Calculated properties

| compound | symmetry | method | result |
|---|---|---|---|
| IrGe4 | Ccce | DFT-r2SCAN | unit cell volume 346.4 Å³; number of formula units Z 4 |
| TcSb | P213 | DFT-r2SCAN | cell volume V (8 atoms) 144.6 Å³; volume per atom 18.07 Å³ |
| Pt2GeSi | Pmn21 | PET-OMat-S (machine-learned potential) | cell volume V (8 atoms) 128.5 Å³; volume per atom 16.07 Å³ |
| InGaTe2 | P3m1 | rev-vdW-DF2 | unit-cell volume (8 atoms) 266.2 Å³ |